DFT results

formula, theory, remark, result
non-crystalline silicon aluminum oxynitride (Si0.93Al0.07O0.824N0.761), r2SCAN+rVV10, a learned potential made the glass; this method failed its lab check; its conductivities tend to be low, harmonic (Allen-Feldman) thermal conductivity at 600 K 1.41 W m⁻¹ K⁻¹
non-crystalline Te0.625Sb0.336Ag0.039, r2SCAN+rVV10, a learned potential made the glass; this method failed its lab check; its conductivities tend to be low, harmonic (Allen-Feldman) thermal conductivity at 100 K 0.140 W m⁻¹ K⁻¹; harmonic (Allen-Feldman) thermal conductivity at 150 K 0.145 W m⁻¹ K⁻¹; harmonic (Allen-Feldman) thermal conductivity at 200 K 0.147 W m⁻¹ K⁻¹; harmonic (Allen-Feldman) thermal conductivity at 250 K 0.148 W m⁻¹ K⁻¹; harmonic (Allen-Feldman) thermal conductivity at 400 K 0.150 W m⁻¹ K⁻¹; harmonic (Allen-Feldman) thermal conductivity at 500 K 0.150 W m⁻¹ K⁻¹
amorphous Ag24Se76, r2SCAN+rVV10, a learned potential made the glass; this method failed its lab check; its conductivities tend to be low, harmonic (Allen-Feldman) thermal conductivity at 100 K 0.174 W m⁻¹ K⁻¹; harmonic (Allen-Feldman) thermal conductivity at 150 K 0.183 W m⁻¹ K⁻¹; harmonic (Allen-Feldman) thermal conductivity at 200 K 0.186 W m⁻¹ K⁻¹; harmonic (Allen-Feldman) thermal conductivity at 250 K 0.188 W m⁻¹ K⁻¹; harmonic (Allen-Feldman) thermal conductivity at 400 K 0.190 W m⁻¹ K⁻¹; harmonic (Allen-Feldman) thermal conductivity at 500 K 0.190 W m⁻¹ K⁻¹
amorphous Si29In20Te51, r2SCAN+rVV10, a learned potential made the glass; this method failed its lab check; its conductivities tend to be low, harmonic (Allen-Feldman) thermal conductivity at 100 K 0.120 W m⁻¹ K⁻¹; harmonic (Allen-Feldman) thermal conductivity at 150 K 0.125 W m⁻¹ K⁻¹; harmonic (Allen-Feldman) thermal conductivity at 200 K 0.127 W m⁻¹ K⁻¹; harmonic (Allen-Feldman) thermal conductivity at 250 K 0.128 W m⁻¹ K⁻¹; harmonic (Allen-Feldman) thermal conductivity at 400 K 0.129 W m⁻¹ K⁻¹; harmonic (Allen-Feldman) thermal conductivity at 500 K 0.130 W m⁻¹ K⁻¹
non-crystalline InZnSnOx (In:Zn:Sn = 45:36:19), r2SCAN+rVV10, a learned potential made the glass; this method failed its lab check; its conductivities tend to be low, harmonic (Allen-Feldman) thermal conductivity at 100 K 0.451 W m⁻¹ K⁻¹; harmonic (Allen-Feldman) thermal conductivity at 150 K 0.589 W m⁻¹ K⁻¹; harmonic (Allen-Feldman) thermal conductivity at 200 K 0.684 W m⁻¹ K⁻¹; harmonic (Allen-Feldman) thermal conductivity at 250 K 0.748 W m⁻¹ K⁻¹; harmonic (Allen-Feldman) thermal conductivity at 400 K 0.844 W m⁻¹ K⁻¹; harmonic (Allen-Feldman) thermal conductivity at 500 K 0.872 W m⁻¹ K⁻¹
non-crystalline hafnium lanthanum zirconium oxynitride (Hf0.4La0.36Zr0.24O1.213N0.404), r2SCAN+rVV10, a learned potential made the glass; this method failed its lab check; its conductivities tend to be low, harmonic (Allen-Feldman) thermal conductivity at 100 K 0.399 W m⁻¹ K⁻¹; harmonic (Allen-Feldman) thermal conductivity at 150 K 0.533 W m⁻¹ K⁻¹; harmonic (Allen-Feldman) thermal conductivity at 200 K 0.630 W m⁻¹ K⁻¹; harmonic (Allen-Feldman) thermal conductivity at 250 K 0.698 W m⁻¹ K⁻¹; harmonic (Allen-Feldman) thermal conductivity at 400 K 0.802 W m⁻¹ K⁻¹; harmonic (Allen-Feldman) thermal conductivity at 500 K 0.833 W m⁻¹ K⁻¹
non-crystalline Se0.52Ge0.38In0.1, r2SCAN+rVV10, a learned potential made the glass; this method failed its lab check; its conductivities tend to be low, harmonic (Allen-Feldman) thermal conductivity at 600 K 0.211 W m⁻¹ K⁻¹
non-crystalline Se0.52Ge0.22Si0.14Te0.12, r2SCAN+rVV10, a learned potential made the glass; this method failed its lab check; its conductivities tend to be low, harmonic (Allen-Feldman) thermal conductivity at 600 K 0.144 W m⁻¹ K⁻¹